Calculated properties

formula	space group	method	single-crystal elastic constant C24 [GPa]	single-crystal elastic constant C25 [GPa]	single-crystal elastic constant C26 [GPa]	single-crystal elastic constant C34 [GPa]	single-crystal elastic constant C35 [GPa]	single-crystal elastic constant C36 [GPa]
P2TeO7	P-1	DFT (r2SCAN)	-9.4	6.5	-17.8	-19.3	6.9	-9.0